{"compound": "TiC(111)/4H-SiC(0001̄) interface with W substituted for Ti", "system": "3.05×10¹⁴/cm²", "method": "r2SCAN", "remark": "an idealized interface; this method failed its lab check on Si and Ge", "segregation energy from bulk TiC [eV]": 0.27, "change in n-type Schottky barrier height (doped − undoped) [eV]": 0.12}
{"compound": "Pd₃MgCa₄", "space_group": "I4/mcm", "method": "r2SCAN", "C11 [GPa]": 78.4, "C12 [GPa]": 45.5, "C13 [GPa]": 31.4, "C33 [GPa]": 75.6, "C44 [GPa]": -0.4, "C66 [GPa]": 27.8}
{"compound": "Ba3Sn2As4", "space_group": "C2/c", "method": "r²SCAN+rVV10", "heat of formation [eV per atom]": -1.00}
{"compound": "Zn3BeS4", "space_group": "R3m", "method": "HSE06", "calculated smallest direct gap [eV]": 3.83, "calculated band-gap energy (incl. SOC) [eV]": 3.81}